DFT results

| compound | space group | theory | remark | result |
|---|---|---|---|---|
| C₁₃H₁₅BrF₄N₂ | Cc | r²SCAN+rVV10 | - | unit-cell volume 1280 Å³; number of formula units Z 4; volume per atom 9.140 Å³ |
| wurtzite InP | P63mc | GGA-PBE | - | volume of the unit cell 105.4 Å³; number of formula units Z 2 |
| InGeI₃ | Cmcm | GGA-PBEsol | - | volume of the conventional unit cell 688.0 Å³; number of formula units Z 4 |
| Mo3Te4 | R-3 | MS1 | - | volume of the unit cell (hexagonal axes) 1070 Å³; number of formula units Z 6 |
| CrH₂ | Fm3̄m | MACE-MPA-0 (machine-learned potential) | not the ground state | unit cell volume (Z = 4) 69.24 Å³; volume per atom 5.770 Å³ |
| CsKPdSe2 | Imm2 | DFT-LDA | - | volume of the conventional unit cell (Z = 2) 279.2 Å³ |
| Pt₈Zr | I4/mmm | r²SCAN | - | cell volume (18 atoms) 283.7 Å³ |
| Y3Ge5Br | Cmcm | r²SCAN+rVV10 | - | unit cell volume (Z = 4) 785.5 Å³; volume per atom 21.82 Å³ |
| wurtzite ZnO | P63mc | GGA-PBE | - | volume of the conventional unit cell (Z = 2) 49.34 Å³ |
| GeBi₂Te₄ | I4̄m2 | GGA-PBE | - | unit cell volume 481.8 Å³; number of formula units Z 2 |
| CdCaBaSe₃ | Cmcm | HSE | - | unit cell volume (Z = 4) 702.2 Å³; volume per atom 29.26 Å³ |
| TiSe₂ | P6₃/mmc | rev-vdW-DF2 | - | unit cell volume 131.8 Å³; number of atoms in the cell 6 |